DFT results

| Crystal | Symmetry | Case | Theory | Remark | Result | expt. |
|---|---|---|---|---|---|---|
| hexagonal C (0001)/monoclinic PbTi₃O₇ (001) stack | - | - | r²SCAN+rVV10 with HSE06 band edges | this method failed a lab check: a barrier's change between two metals on one substrate | electron Schottky barrier 0.88 eV; hole Schottky barrier 2.41 eV | - |
| intermetallic WMo₂Ru₅ | Fmm2 | - | HSE06 | - | mean atomic volume 14.1 Å³/atom | - |
| intermetallic Cu₅Ga | Cmmm | (001) plane strained biaxially by +1% | r2SCAN | - | lowest Γ-point phonon frequency excluding acoustic modes (imaginary reported as negative) 135.1 cm⁻¹ | - |
| Sn3InO | Pm-3m | -2% biaxial strain in the (001) plane | LDA | without LO-TO splitting | top zone-centre optical mode 104 cm⁻¹ | - |
| hafnium cobalt palladium germanide (Hf₂CoPd₃Ge₃) | Amm2 | - | SOGGA | - | DOS near EF (about ±0.2 eV) 0.579 states/eV per atom | - |
| MoWSi₂C₄ | P3m1 | - | PET-OMAD-S (machine-learned potential) | - | lowest Γ-point phonon frequency excluding acoustic modes (imaginary reported as negative) 98.89 cm⁻¹ | - |
| Hf₅Si₃/Si (110), with segregated Sn | - | - | r²SCAN with HSE06 band edges | this method failed its lab check | electron Schottky barrier 0.38 eV; hole Schottky barrier 0.74 eV | - |
| hexagonal lanthanum(III) oxide | - | - | HSE06 | - | theoretical smallest direct band-gap energy Eg,dir 5.41 eV | La2O3 (C-form, Ia-3): optical gap 5.6 eV (film, onset of strong absorption, UV absorption edge) |
| rock-salt PbSe | Fm-3m | holes | r²SCAN with spin–orbit coupling | The undoped crystal's own electrons and holes change the coefficient by 10 μV/K or more up to 10¹⁸ per cm³ at 300 K, up to 10¹⁹ at 600 K and up to 10²⁰ at 900 K, and the second set's often at heavier doping and lower temperature too. Those values hang on the gap, and on giving electrons and holes the same relaxation time. r2SCAN usually makes a gap too narrow. HSE06 gives these bands a gap of 0.14 eV | maximum power factor divided by relaxation time at 300 K with a Seebeck coefficient magnitude of at least 100 μV/K 3.7 ×10¹⁰ W/(m K² s); maximum power factor divided by relaxation time at 600 K with a Seebeck coefficient magnitude of at least 100 μV/K 91 ×10¹⁰ W/(m K² s) | - |
| Ni14AlAs | P4/mmm | - | r2SCAN | - | net magnetization 0.53 T; spin polarization of the density of states at the Fermi level -76 % | - |
| intermetallic TiNi₅ | Cmmm | (001) plane strained biaxially by -0.75% | r2SCAN | - | distance from Ti to its farthest first-shell neighbor 2.534 Å; lattice strain Δd/d0 of the (001) planes 0.924 % | - |
| Fm-3m Rh(111) on P21/c MoO2(10-1) | - | - | r²SCAN+rVV10 | - | ideal work of separation 2.32 J/m²; minimum distance across the interface d_min 1.98 Å; junction contact potential 0.285 eV | - |